Formula	Space group	Method	Result
AgInZr₂	P4/mmm	PBEsol	volume of the unit cell (4 atoms) 80.49 Å³; volume per atom 20.12 Å³
AlB2-type niobium diboride	P6/mmm	PET-MAD-S 1.6 (machine-learned potential)	volume of the unit cell 27.96 Å³; number of atoms in the cell 3
platinum diarsenide (PtAs₂)	Pnnm	RPBE	volume of the unit cell (6 atoms) 117.3 Å³; volume per atom 19.55 Å³
BBe₂CsF₂O₃	R32	SevenNet-l3i5 (machine-learned potential)	volume of the unit cell (hexagonal axes, 27 atoms) 382.4 Å³; volume per atom 14.16 Å³
Li8Rh4Al3Ga	P-43m	SCAN+rVV10	volume of the unit cell (16 atoms) 206.1 Å³
Ag₃Se₄V	I4̄3m	r2SCAN	volume of the unit cell 339.7 Å³; number of atoms in the cell 16
LaAgOSe	P3m1	SevenNet-l3i5+D3(BJ) (machine-learned potential)	volume of the unit cell (Z = 1) 92.45 Å³
S₄Se₄VW₃	Imm2	r2SCAN+D3(BJ)	volume of the unit cell 457.6 Å³; number of atoms in the cell 24
Au₂SnTe₃	C2/m	r2SCAN+rVV10	volume of the unit cell 713.8 Å³; number of atoms in the cell 24; volume per atom 29.74 Å³
MgS₄Sb₂	C2/m	r2SCAN	volume of the unit cell (14 atoms) 374.5 Å³; volume per atom 26.75 Å³
β-tellurium trioxide	-	SevenNet-0 (machine-learned potential)	volume of the unit cell (hexagonal axes, 24 atoms) 290.3 Å³; volume per atom 12.09 Å³
Ca3MgO4	Cmmm	rigid-ion Morse (force field)	volume of the unit cell 202.9 Å³; number of atoms in the cell 16
Cu2TiO3	Pmmn	r2SCAN+U+rVV10	volume of the unit cell 124.3 Å³; number of atoms in the cell 12
Pb₂SeTe	P4/mmm	PW91	volume of the unit cell 130.4 Å³; number of formula units Z 1
Ag₂AsCs₄P	Amm2	PET-MAD-S 1.6 (machine-learned potential)	volume of the unit cell 575.0 Å³; number of formula units Z 2; volume per atom 35.94 Å³
AsCoO₄	I4₁md	r2SCANh	volume of the unit cell 211.4 Å³; number of atoms in the cell 24